crystal & symmetry & theory & remark & result \\
\hline
Pt(111)/Al$_2$O$_3$(01$\bar{1}$2) (corundum structure) & - & r²SCAN+rVV10 & this method failed a lab check: a work of adhesion's change between two substrates & Young–Dupré contact angle 104 ° \\
Li$_2$UPuF$_8$ & I$\bar{4}$ & r²SCAN+U & - & local magnetic moment on U -2.52 Bohr magnetons; local magnetic moment on Pu 4.46 Bohr magnetons \\